At the PBEsol level, In7Te10 (R32, no. 155) (temperature: 300) shows a largest principal value of the PBEsol BTE lattice thermal conductivity tensor at 300 K of 0.36 W/(m K), an orientation-averaged κ_ph at 300 K with all elements monoisotopic, from PBEsol Boltzmann transport of 0.26 W/(m K), a 4ph share of the total scattering rate of heat-carrying phonons in a PBEsol phonon BTE calculation at 300 K of 36.9 %, a Λ_50 (PBEsol phonon BTE, 300 K) of 26.3 nm, a κ_lat (a axis, 300 K, PBEsol BTE) of 0.21 W/(m K) and a κ_ph,b (300 K, PBEsol BTE) of 0.21 W/(m K).

At the r2SCAN level, Li2ScPuSe4 (P2/m, no. 10) shows a ΔE_hull of 19 meV/atom, a cohesive energy per atom of 4.34 eV/atom, a D_calc of 5.70 g/cm³ and an energy of formation including the spin-orbit interaction of -1.765 eV/atom.

At the r2SCAN+rVV10 level, an orthorhombic LaYO3(110)/hexagonal MoTe2(0001) stack shows a work of interfacial separation of 0.348 J/m^2, a minimum atom–atom distance between film and substrate of 3.32 Å and an interface dipole of -0.777 eV.

According to r2SCAN, HfAlSi (Cmcm, no. 63) has an absolute value of the nuclear quadrupole coupling constant of aluminum of 4.66 MHz, a maximum aluminum nuclear quadrupole resonance (NQR) frequency of 1.38 MHz, a Si-site V_zz of -1.69 ×10²¹ V/m² and a Si-site field-gradient asymmetry parameter of 0.06.

According to r2SCAN + SOC, holes in Y4N2Se2S (C2/m, no. 12) has a maximum power factor per unit relaxation time (PF/τ) at 300 K of 6.9 ×10¹⁰ W/(m K² s), a maximum power factor per unit relaxation time (PF/τ) at 600 K of 18 ×10¹⁰ W/(m K² s) and a maximum power factor per unit relaxation time (PF/τ) at 900 K of 33 ×10¹⁰ W/(m K² s).

At the r2SCAN+rVV10 level, MgSiF6·6H2O (P2_1/c, no. 14) shows a Mg-site V_zz of 0.17 ×10²¹ V/m², a Mg-site field-gradient asymmetry parameter of 0.56, an absolute value of the nuclear quadrupole coupling constant of magnesium of 0.819 MHz, a maximum magnesium nuclear quadrupole resonance (NQR) frequency of 0.233 MHz, a Si-site V_zz of 0.124 ×10²¹ V/m² and a Si-site field-gradient asymmetry parameter of 0.56.

According to r2SCAN+U, MnTi2O4 (I4_1/a, no. 88) has a d ln μ/d ln V of the magnetic moment μ of 0.20 and a B of 163 GPa.

According to PBEsol, Ni2Pd2CuAg (P-1, no. 2) has a V/N of 13.0 Å3/atom.